First-principles data

compound	space group	method	result
Ba2PtO4	Pbam	r2SCAN meta-GGA	cell volume V 226.2 Å³; number of atoms in the cell 14; volume per atom 16.16 Å³
paraguanajuatite (Bi2Se3)	-	GFN1-xTB (tight binding)	conventional cell volume (hexagonal axes, Z = 3) 385.1 Å³
Bi2CoO5	Cmc2_1	r2SCAN+U	cell volume V 473.6 Å³; number of atoms in the cell 32; volume per atom 14.80 Å³
Ge2Sb2Se5	R3m	rev-vdW-DF2	unit cell volume (hexagonal axes, Z = 3) 719.5 Å³; volume per atom 26.65 Å³
Sr7CaCu16Si8Se32	P1	r2SCANh	cell volume V 1501 Å³; number of formula units Z 1
BaSrP2F10	Imm2	r2SCAN meta-GGA	volume of the unit cell 444.2 Å³; number of formula units Z 2; volume per atom 15.86 Å³
Li2GeTeO6	R3	r2SCAN meta-GGA	cell volume (hexagonal axes) 311.4 Å³; number of atoms in the cell 30; volume per atom 10.38 Å³
ordered Hg0.75Zn0.25Te	Pc	BEEF-vdW	unit cell volume (16 atoms) 578.1 Å³
MgHg2	I4/mmm	DFT (PBE)	volume of the conventional unit cell (6 atoms) 136.6 Å³
TbAu2Si2	I4/mmm	PET-OMat-S (machine-learned potential)	unit cell volume 186.8 Å³; number of atoms in the cell 10; volume per atom 18.68 Å³
CsRbCdZrO4	I-4	MACE-MPA-0 (machine-learned potential)	cell volume 365.0 Å³; number of formula units Z 2
La3LuBiSb3	Amm2	PET-OMat-S (machine-learned potential)	volume of the unit cell (16 atoms) 542.3 Å³